V₁₂NiSi₃ (space group Pmmm) by r2SCAN -> density 6.16 g/cm³